{"formula": "Zr5Hg3N", "sg": "P63/mcm", "xc": "a learned potential, quasi-harmonic to first order, at constant pressure, on a structure that the potential relaxed and DFT didn't", "constant-pressure heat capacity at 300 K from a machine-learning potential [J/(mol K)]": 211.5}
{"formula": "BaAu4Si", "sg": "P6/mmm", "xc": "a learned potential, quasi-harmonic to first order, at constant pressure, on a structure that the potential relaxed and DFT didn't", "constant-pressure heat capacity at 300 K from a machine-learning potential [J/(mol K)]": 150.0}
{"formula": "TbOs2SiC", "sg": "No. 63", "xc": "PET-OMat, quasi-harmonic to first order, at constant pressure, on a structure that the potential relaxed and DFT didn't", "constant-pressure heat capacity at 300 K from a machine-learning potential [J/(mol K)]": 107.5}
{"formula": "Ni3MnO4", "sg": "No. 166", "xc": "PET-OMat, quasi-harmonic to first order, at constant pressure (on a structure that the potential relaxed and DFT didn't)", "constant-pressure heat capacity at 300 K from a machine-learning potential [J/(mol K)]": 170.4}
{"formula": "AgGaI4", "sg": "No. 82", "xc": "a learned potential, quasi-harmonic to first order, at constant pressure, on a structure that the potential relaxed and DFT didn't", "constant-pressure heat capacity at 300 K from a machine-learning potential [J/(mol K)]": 150.6}
{"formula": "VNiP", "sg": "No. 189", "xc": "a learned potential, quasi-harmonic to first order, at constant pressure, on a structure that the potential relaxed and DFT didn't", "constant-pressure heat capacity at 300 K from a machine-learning potential [J/(mol K)]": 66.0}
{"formula": "CoMnO3", "sg": "R-3", "xc": "a learned potential, quasi-harmonic to first order, at constant pressure, on a structure that the potential relaxed and DFT didn't", "constant-pressure heat capacity at 300 K from a machine-learning potential [J/(mol K)]": 93.0}
{"formula": "MgIr2Ga", "sg": "No. 225", "xc": "a learned potential, quasi-harmonic to first order, at constant pressure, on a structure that the potential relaxed and DFT didn't", "constant-pressure heat capacity at 300 K from a machine-learning potential [J/(mol K)]": 93.2}